V5B2C [I4/mcm], neutral B interstitial, 32-atom cell
functional: HSEsol
DOS near E$_{F}$ (about ±0.4 eV): 0.243 states/eV per atom

monoclinic LuBiO$_{4}$ [P2/c]
functional: DFT (r2SCAN)
bulk-to-shear modulus ratio: 4.61
longitudinal elastic wave velocity (v$_{l}$): 4.41 km s⁻¹
transverse sound velocity: 1.81 km s⁻¹
average sound velocity: 2.05 km s⁻¹
Debye temperature θ$_{D}$: 262 K
minimum phonon thermal conductivity: 0.82 W m-1 K-1

Mg3CdPbO6 [R3m]
functional: DFT (PBEsol)
mean atomic volume: 14 Å^3/atom

tetragonal TiAg$_{2}$ [P4/nmm]
functional: DFT (r2SCAN)
calculated energy band gap: 0.0 eV

YAt2Br [C2/m]
functional: r²SCAN+rVV10
effective mass of holes in a direction inclined at 3° to [101]: 0.47 m_e
hole effective mass along b: 1.5 m_e
effective mass of holes in a direction inclined at 4° to [10$\bar{1}$]: 1.6 m_e

orthorhombic Ca$_{2}$Mg$_{5}$Zn$_{4}$ [Immm]
functional: DFT (r2SCAN)
spectral reflectance R(λ) at 450 nm: 74 %
spectral reflectance R(λ) at 550 nm: 77 %
spectral reflectance R(λ) at 633 nm: 78 %
spectral reflectance R(λ) at 650 nm: 78 %

tetragonal ThNI [P4/nmm], nitrogen-on-iodine antisite defect (NI)
functional: hybrid DFT (HSE06)
(2−/0) charge transition level above the VBM: 2.53 eV
(2−/0) charge transition level below the CBM: 1.18 eV

rhombohedral HgIn$_{4}$SnS$_{8}$ [R3m]
functional: DFT (r2SCAN)
mean Bader basin volume V$_{Bader}$ of Hg: 26.1 Å³
mean Bader basin volume V$_{Bader}$ of In: 16.9 Å³
mean Bader basin volume V$_{Bader}$ of Sn: 19.9 Å³
mean Bader basin volume V$_{Bader}$ of S: 28.2 Å³

triclinic BaAu$_{2}$SnSeS$_{3}$ [P1]
functional: r²SCAN and r²SCAN+rVV10
remark: signs depend on the cell's orientation
linear electro-optic coefficient r$_{22}$: 3.62 pm/V
linear electro-optic coefficient r$_{13}$: -2.40 pm/V
linear electro-optic coefficient r$_{11}$: 2.28 pm/V
linear electro-optic coefficient r$_{43}$: -2.03 pm/V
linear electro-optic coefficient r$_{23}$: 1.87 pm/V
linear electro-optic coefficient r$_{32}$: -1.61 pm/V

tetragonal La$_{5}$Zn$_{3}$ [P4/mmm]
functional: DFT (r2SCAN)
mean atomic volume: 29 Å^3/atom

MgZn2As2 [P-3m1]
functional: r²SCAN + spin-orbit coupling
remark: The undoped crystal's own electrons and holes change the coefficient by 10 μV/K or more up to 10¹⁹ per cm³ at 600 K and up to 10²⁰ at 900 K, and the second set's often at heavier doping and lower temperature too. Those values, of which some even have their sign reversed, hang on the gap, and on giving electrons and holes the same relaxation time. r2SCAN usually makes a gap too narrow. HSE06 gives these bands a gap of 0.58 eV
Seebeck coefficient at zero doping and T = 300 K: -485 μV/K
Seebeck coefficient at zero doping and T = 600 K: -297 μV/K
Seebeck coefficient at zero doping and T = 900 K: -225 μV/K

monoclinic K$_{2}$TlGaCl$_{4}$ [P2/m]
functional: r²SCAN + spin-orbit coupling
magnitude of the valence-band spin splitting: 0.00 meV
spin-splitting parameter α of the valence band: 0.00 eV Å
energy separation of the spin-split conduction bands: 0.00 meV
coefficient α of the linear-in-k spin splitting in the conduction band: 0.00 eV Å

La2PN [P2/c]
functional: r²SCAN shifted to the HSE06 gap
long-wavelength refractive index: 3.16
high-frequency dielectric constant: 10.0
refractive index at 589 nm: 3.44
Δn(λ → ∞): 0.151
birefringence (λ = 589 nm): 0.585
direct absorption edge (α = 1 μm⁻¹): 0.90 eV

tetragonal ZnSb$_{2}$O$_{4}$ [P4$_{2}$/mbc], lithium incorporated on the zinc sublattice (LiZn), optimal growth conditions for forming the defect
functional: r²SCAN with HSE06 band edges
remark: further charges may be stable
defect formation energy with E$_{F}$ halfway between the VBM and CBM: 0.68 eV

monoclinic YSnF$_{7}$ [P2$_{1}$/c], fluorine vacancy defect (VF), Wyckoff site 4e at 0.48, 0.23, 0.36, growth conditions giving the lowest defect formation energy
functional: r²SCAN with HSE06 band edges
E$_{f}$(q = +1, E$_{F}$ = E$_{VBM}$): -3.37 eV
E$_{f}$(q = 0, E$_{F}$ = E$_{VBM}$): 1.70 eV
E$_{f}$(q = -1, E$_{F}$ = E$_{VBM}$): 6.99 eV

Cu2ZnTiS4 [I-42m, #121]
functional: r²SCAN + spin-orbit coupling
remark: The undoped crystal's own electrons and holes change the coefficient by 10 μV/K or more up to 10¹⁸ per cm³ at 600 K and up to 10¹⁹ at 900 K, and the second set's often at heavier doping and lower temperature too. Those values, of which some even have their sign reversed, hang on the gap, and on giving electrons and holes the same relaxation time. r2SCAN usually makes a gap too narrow. HSE06 gives these bands a gap of 1.64 eV
relaxation-time-normalized electrical conductivity of the undoped crystal at 600 K: 0.0064 ×10¹⁸ per Ω m s
relaxation-time-normalized electrical conductivity of the undoped crystal at 900 K: 0.13 ×10¹⁸ per Ω m s

trigonal Sr$_{3}$Fe$_{2}$RuO$_{9}$ [P$\bar{3}$m1]
functional: r²SCAN+U
remark: has imaginary modes; may be too low, without LO-TO splitting
high-frequency edge of the phonon DOS: 775 cm-1

triclinic NaBi$_{2}$Cl$_{7}$ [P$\bar{1}$]
functional: hybrid DFT (HSE06)
calculated lowest direct bandgap: 4.51 eV
bandgap calculated with spin–orbit coupling (SOC): 3.47 eV
calculated smallest direct gap including spin–orbit coupling (SOC): 3.66 eV

monoclinic Ba$_{3}$CaPd [Cm], gap: HSE06
functional: r²SCAN, with independent particles
thickness giving an optical density (OD) of 3 at a wavelength of 193 nm: 122 nm
n$_{film}$(193 nm): 0.68
imaginary part of the film's refractive index at 193 nm: 0.93

monoclinic Li$_{2}$O$_{2}$ [C2/m], lithium vacancy defect (VLi), chemical potentials set by the host's decomposition products
functional: r²SCAN with HSE06 band edges
remark: further charges may be stable
defect formation energy with E$_{F}$ halfway between the VBM and CBM: -0.02 eV

tetragonal Nb$_{2}$Fe [I4/mmm], neutral niobium vacancy defect (VNb), supercell of 27 atoms
functional: DFT (r2SCAN)
DOS near E$_{F}$ (about ±0.4 eV): 0.873 states/eV per atom
electron spin polarization in an energy window around E$_{F}$: -8.04 %
cell spin magnetic moment: 9.298 Bohr magnetons
highest spin magnetic moment among all atomic sites: 2.318 Bohr magnetons

rhombohedral Hf$_{2}$TaMoMn$_{5}$ [R$\bar{3}$m]
functional: DFT (r2SCAN)
shear modulus μ: 80 GPa
modulus of elasticity in tension: 196 GPa

amorphous SiO$_{2}$–Nb$_{2}$O$_{5}$–Ta$_{2}$O$_{5}$–PbO (48.9 mol% SiO$_{2}$, 23.7 mol% Nb$_{2}$O$_{5}$, 20.1 mol% Ta$_{2}$O$_{5}$, 7.2 mol% PbO)
functional: r²SCAN+rVV10
remark: a learned potential made the glass
c$_{v}$ (harmonic, 500 K): 0.504 kJ/(kg K)
c$_{v}$ (harmonic, 600 K): 0.527 kJ/(kg K)

tetragonal Pt$_{2}$AgB$_{2}$ [I4/mmm]
functional: DFT (r2SCAN)
small-sphere absorption in water over the 400–700 nm range: 13 μm²/μm³
small-sphere absorption in water over the 700–1350 nm range: 7.7 μm²/μm³

monoclinic Mg$_{4}$TaNbN$_{6}$ [C2]
functional: TASK
reciprocal of the direction-averaged inverse hole effective mass: 0.562 m_e

monoclinic K$_{2}$FeF$_{5}$·H$_{2}$O [C2/c]
functional: r²SCAN+U shifted to the HSE06 gap
refractive index at 589 nm for light polarized at 41° to a: 1.45
b-axis refractive index at 589 nm: 1.45
index of refraction at 589 nm for light polarized 33° from the c-axis: 1.48

rhombohedral CdAlAsSe [R3m], same cell size and shape as ZnAlAsSe
functional: evGW@r²SCAN
calculated energy band gap: 3.1 eV

monoclinic Sr$_{3}$Ta$_{2}$O$_{8}$ [C2/c], T = 600 K
functional: DFT (r2SCAN)
median mean free path of heat-carrying phonons: 24 nm
median velocity of the phonons responsible for heat conduction: 2.6 km s⁻¹
median heat-carrier lifetime: 7.3 ps

trigonal Sb$_{2}$GaN$_{2}$As [P3m1]
functional: PET-OMat-S (machine-learned potential)
VRH shear modulus G: 16.01 GPa
isotropic Young's modulus in the Voigt–Reuss–Hill (VRH) scheme: 44.44 GPa
C$_{11}$: 107.2 GPa
C$_{12}$: 95.44 GPa
C$_{13}$: 32.53 GPa
C$_{33}$: 86.86 GPa

rhombohedral RhPd$_{7}$ [R$\bar{3}$m]
functional: DFT (r2SCAN)
formation energy per atom: 0.0 eV per atom

Y2ReB6 [Pbam]
functional: DFT (r2SCAN)
shear modulus μ: 192 GPa
modulus of elasticity in tension: 443 GPa
Poisson ratio: 0.15
ρ$_{calc}$: 7.30 g/cm3
incompressibility K: 212 GPa
Ranganathan–Ostoja-Starzewski anisotropy index: 0.04

monoclinic Sb$_{4}$Te$_{3}$Se$_{3}$ [Cm]
functional: r²SCAN+rVV10
ρ$_{calc}$: 6.11 g/cm3
energy above the convex hull of competing phases: 3 meV per atom
cohesion energy: 2.89 eV per atom